Computed values

Crystal; Space group; System; Theory; Remark; Result
CsBaCrO4; P21/m; -; r2SCAN+U shifted to the HSE06 gap; -; "refractive index (589 nm, 27° from c) 1.79; refractive index at 589 nm for light polarized along b 1.80; n (λ = 589 nm, E at 12° to a) 1.83"
InGaZnO4 (indium gallium zinc oxide); P2/m, No. 10; aluminum-for-zinc substitution neighboring an aluminum-for-gallium substitution (Al_Zn–Al_Ga), chemically ordered alloy; HSE06; -; E_bind (isolated defects minus complex) for Al_Ga^{0} + Al_Zn^{+} -> (Al_Ga–Al_Zn)^{+} 0.00 eV
ZrNi2In5; I4/mmm, No. 139; -; r2SCAN; -; "400–700 nm absorption cross section per volume of a sphere in water in the small-particle limit 11 μm²/μm³; 700–1350 nm absorption cross section per volume of a sphere in water in the small-particle limit 4.3 μm²/μm³"
Ag4In5Ga; C2/m; -; r2SCAN; -; "400–700 nm absorption cross section per volume of a sphere in water in the small-particle limit 7.5 μm²/μm³; 700–1350 nm absorption cross section per volume of a sphere in water in the small-particle limit 1.7 μm²/μm³"
β-Al0.25Ga1.75O3/β-Al1.25In0.25Ga0.5O3 on β-Al0.25Ga1.75O3(−201); -; -; a dielectric-dependent hybrid + SOC; this method failed a lab check: barrier for holes; valence-band offset (β-Al0.25Ga1.75O3 minus β-Al1.25In0.25Ga0.5O3) 0.083 eV
TiTeS; P3m1, No. 156; -; r2SCAN+rVV10; -; "real relative permittivity (n² − k²) at 633 nm 5.9; imaginary part of the dielectric function at 633 nm 8.7"
amorphous InGaZnSnOx (In:Ga:Zn:Sn = 53:21:16:10); -; -; r2SCAN+rVV10; a learned potential made the glass; "dielectric constant (electronic part) 4.30; static dielectric constant (electronic + ionic) 15.4"
MgGe2O5; P-1; Ge on Mg's site; r2SCAN with HSE06 band edges; further charges may be stable; "zero-phonon line energy E_ZPL for capture of a hole by the defect with charge 0 3.11 eV; relaxation energy for hole capture in charge state 0 1.31 eV; average phonon energy ⟨ħω⟩ for hole trapping at a defect of charge 0 59 meV; S (Huang–Rhys, lower bound) for h⁺ capture at q = 0 22.2; classical barrier for nonradiative hole capture in charge state 0 0.62 eV; luminescence band maximum for radiative capture of a hole by the defect with charge 0 1.80 eV"
RhSn2; Cmce, No. 64; -; r2SCAN; -; "single-axis rms displacement u_rms (Rh, 298 K) 0.077 Å; single-axis rms displacement u_rms (Sn, 298 K) 0.079 Å"
Pa-3 RuTe2(100) on Fm-3m KBr(100); -; -; r2SCAN+rVV10; -; "ideal work of separation 0.28 J m-2; shortest film–substrate distance 3.47 Å; dipole potential step across the interface 0.72 eV"
Pb3SnTe4; P4/mmm, No. 123; (001) slab, outermost layer PbTe, subsurface PbTe and PbTe, from the bulk band edges; r2SCAN+rVV10; -; CBM depth below vacuum 3.66 eV
Sr3Cu9Si2; Immm, No. 71; -; r2SCAN; -; "average net Bader charge per Sr atom 1.35 e; average net Bader charge per Cu atom -0.37 e; average net Bader charge per Si atom -0.37 e"
Cs2Te5; Cmcm; -; r2SCAN + SOC; The undoped crystal's own electrons and holes change the coefficient by 10 μV/K or more up to 10¹⁸ per cm³ at 600 K and up to 10¹⁹ at 900 K, and the second set's often at heavier doping and lower temperature too. Those values, of which some even have their sign reversed, hang on the gap, and on giving electrons and holes the same relaxation time. r2SCAN usually makes a gap too narrow. HSE06 gives these bands a gap of 0.83 eV; "c-axis electrical conductivity per relaxation time σ/τ of the undoped material at room temperature 7.8e-05 ×10¹⁸ per Ω m s; c-axis electrical conductivity per relaxation time σ/τ of the undoped material at 600 K 0.023 ×10¹⁸ per Ω m s; c-axis electrical conductivity per relaxation time σ/τ of the undoped material at 900 K 0.19 ×10¹⁸ per Ω m s"
LiSrAs; P63/mmc, No. 194; -; mBJ; -; "strong-absorption edge at α = 10 × 10⁴ cm⁻¹ 2.620 eV; reflectance at 589 nm 28.05 %; refractive index at 589 nm 3.242; optical constant k at λ = 589 nm 0.172; refractive index at 193 nm 1.353; optical constant k at λ = 193 nm 2.014"
K2AgTaS4; Fddd, No. 70; electrons; r2SCAN + SOC; -; "maximum PF/τ at room temperature 8.8 ×10¹⁰ W/(m K² s); maximum PF/τ at 600 K 11 ×10¹⁰ W/(m K² s); maximum PF/τ at 900 K 12 ×10¹⁰ W/(m K² s)"
Sc2LaCu; P4mm, No. 99; -; r2SCAN; doubtful: two programs disagree under PBEsol; c 8.370 Å
BiCrPaO6; P-31c, No. 163; -; r2SCAN shifted to the HSE06 gap; -; "real part of the refractive index at 589 nm with the electric field perpendicular to c 2.49; index of refraction for c-polarized light (589 nm) 2.56"
Y2MnC4; P-1, No. 2; -; r2SCAN; -; "average net Bader charge per Y atom 1.87 e; average net Bader charge per Mn atom 0.85 e; average net Bader charge per C atom -1.15 e"
LuBiRu2O7; Fd-3m; random alloy; r2SCAN; -; E_form -1.82 eV/atom
CaZn2As2; P-3m1, No. 164; -; r2SCAN; -; "temperature derivative of the valence band maximum energy at room temperature without thermal expansion 0.00 meV/K; VBM ZPR (fixed lattice) 10 meV; fixed-lattice ΔE_VBM(300 K) 10 meV"
PtP2Br8; C2/m, No. 12; -; HSE06; -; computed bandgap 2.34 eV
Sr2NiIrIn4; Amm2, No. 38; -; r2SCAN; -; "400–700 nm absorption cross section per volume of a sphere in water in the small-particle limit 20 μm²/μm³; 700–1350 nm absorption cross section per volume of a sphere in water in the small-particle limit 6.3 μm²/μm³"
Ti13S24; P-1, No. 2; (001) slab, outermost layer S (out of 4 S), subsurface a half-occupied layer of Ti, 3 S (out of 4 S), 2 Ti, 4 S, 2 Ti, 4 S and 3 Ti; r2SCAN; -; Δz of surface S (positive away from the slab center) -0.05 Å
Pt3Rh; Pm-3m, No. 221; -; PBEsol; -; cell volume per atom 14.6 Å^3/atom